DFT results

## Mg2Ir3Sn intermetallic (P-3m1, #164)
DFT-r2SCAN results
unscreened intraband plasma energy: 5.79 eV
unscreened plasma energy (minimum over polarisation directions): 5.51 eV
lowest-energy plasmon: 18.51 eV
plasmonic quality factor −ε1/ε2 at 633 nm: 0.01
solar absorptivity of the opaque material: 42 %
daylight transmission at 10 nm thickness: 27 %

## Mg14HfAl intermetallic (Amm2, #38)
DFT-r2SCAN results
unscreened intraband plasma energy: 4.14 eV
unscreened plasma energy (minimum over polarisation directions): 3.62 eV
lowest-energy plasmon: 11.62 eV
plasmonic quality factor −ε1/ε2 at 633 nm: 1.3
solar absorptivity of the opaque material: 20 %
daylight transmission at 10 nm thickness: 20 %

## MgIr2Al2 intermetallic (P4/mbm, #127)
DFT-r2SCAN results
unscreened intraband plasma energy: 5.31 eV
unscreened plasma energy (minimum over polarisation directions): 4.68 eV
lowest-energy plasmon: 20.99 eV
plasmonic quality factor −ε1/ε2 at 633 nm: 0.58
solar absorptivity of the opaque material: 39 %
daylight transmission at 10 nm thickness: 35 %

## Ti3ZnAl2 (P4/mmm)
DFT-r2SCAN results
unscreened intraband plasma energy: 4.08 eV
unscreened plasma energy (minimum over polarisation directions): 3.20 eV
lowest-energy plasmon: 16.05 eV
plasmonic quality factor −ε1/ε2 at 633 nm: 0.00
solar absorptivity of the opaque material: 43 %
daylight transmission at 10 nm thickness: 26 %

## La3SiSb (Cmmm, #65)
r2SCAN+rVV10 results
unscreened intraband plasma energy: 1.78 eV
unscreened plasma energy (minimum over polarisation directions): 1.08 eV
lowest-energy plasmon: 13.20 eV
solar absorptivity of the opaque material: 51 %
daylight transmission at 10 nm thickness: 26 %
hyperbolic window width: 0.00 eV

## barium zirconium nitride (BaZr5N7) (Cmcm, #63)
DFT-r2SCAN results
unscreened intraband plasma energy: 2.30 eV
unscreened plasma energy (minimum over polarisation directions): 0.66 eV
lowest-energy plasmon: 1.20 eV
photon-energy span of the clear window above the plasmon: 0.11 eV
solar absorptivity of the opaque material: 69 %
daylight transmission at 10 nm thickness: 78 %

## IrPdAl2 (P4/mmm)
DFT-r2SCAN results
unscreened intraband plasma energy: 6.19 eV
unscreened plasma energy (minimum over polarisation directions): 5.46 eV
lowest-energy plasmon: 20.42 eV
plasmonic quality factor −ε1/ε2 at 633 nm: 0.09
solar absorptivity of the opaque material: 42 %
daylight transmission at 10 nm thickness: 39 %

## hafnium aluminum carbide (Hf4AlC3) (P63/mmc, #194)
DFT-r2SCAN results
unscreened intraband plasma energy: 3.35 eV
unscreened plasma energy (minimum over polarisation directions): 1.80 eV
lowest-energy plasmon: 17.99 eV
solar absorptivity of the opaque material: 50 %
daylight transmission at 10 nm thickness: 26 %
hyperbolic window width: 0.00 eV